First-principles data

r2SCAN run on 6H-Ba3InIr2O9 finished: mean Ba Bader volume = 22.1 Å3, mean In Bader volume = 10.6 Å3, mean Ir Bader volume = 11.2 Å3, mean O Bader volume = 12.4 Å3
r2SCAN run on Ca4 N4 Ta1 (space group P-1) finished: mean Ca Bader volume = 13.8 Å3, mean Ta Bader volume = 13.0 Å3, mean N Bader volume = 19.0 Å3
r2SCAN+rVV10 run on C9H10ClCuNO3P (space group P-1) finished: mean N Bader volume = 19.3 Å3, mean H Bader volume = 5.6 Å3, mean Cu Bader volume = 15.0 Å3, mean C Bader volume = 9.9 Å3, mean P Bader volume = 18.8 Å3, mean O Bader volume = 16.5 Å3
r2SCAN run on F5 Fr2 Nb1 O1 (space group I4mm) finished: mean Fr Bader volume = 40.8 Å3, mean Nb Bader volume = 8.8 Å3, mean O Bader volume = 18.4 Å3, mean F Bader volume = 17.0 Å3
r2SCAN+rVV10 run on Cl6 Pu1 Zn1 (space group P-31m) finished: mean Zn Bader volume = 10.2 Å3, mean Pu Bader volume = 18.2 Å3, mean Cl Bader volume = 30.9 Å3
r2SCAN run on Cu2 La3 Rh2 Si4 (space group Immm) finished: mean La Bader volume = 21.5 Å3, mean Rh Bader volume = 19.2 Å3, mean Cu Bader volume = 18.1 Å3, mean Si Bader volume = 18.6 Å3
r2SCAN run on Ga6 La2 Ni1 (space group Fm-3m) finished: mean La Bader volume = 21.8 Å3, mean Ni Bader volume = 15.7 Å3, mean Ga Bader volume = 19.6 Å3
r2SCAN run on Ge1 Pd2 Y2 (space group C2/c) finished: mean Y Bader volume = 15.7 Å3, mean Pd Bader volume = 23.0 Å3, mean Ge Bader volume = 24.0 Å3
r2SCAN run on Nb4Fe2N (space group Fd-3m) finished: mean Nb Bader volume = 15.2 Å3, mean Fe Bader volume = 14.5 Å3, mean N Bader volume = 10.2 Å3
r2SCAN+rVV10 run on In2 S1 Te3 Zn1 (space group P1) finished: mean Zn Bader volume = 16.2 Å3, mean In Bader volume = 22.9 Å3, mean Te Bader volume = 41.2 Å3, mean S Bader volume = 31.3 Å3
r2SCAN run on In1 Ni1 Zr1 (space group P-62m) finished: mean Zr Bader volume = 15.1 Å3, mean Ni Bader volume = 17.6 Å3, mean In Bader volume = 20.3 Å3
r2SCAN run on Hf2In (space group I4/mmm) finished: mean Hf Bader volume = 19.8 Å3, mean In Bader volume = 25.8 Å3